DFT results

According to r²SCAN, ZrNiAuAl (P6_3mc) has an absorption of a small sphere in water (400 to 700 nm) of 10 μm²/μm³ and an absorption of a small sphere in water (700 to 1350 nm) of 6.2 μm²/μm³. According to r²SCAN, YNiCu2 (R3m) has an absorption of a small sphere in water (400 to 700 nm) of 19 μm²/μm³ and an absorption of a small sphere in water (700 to 1350 nm) of 5.3 μm²/μm³.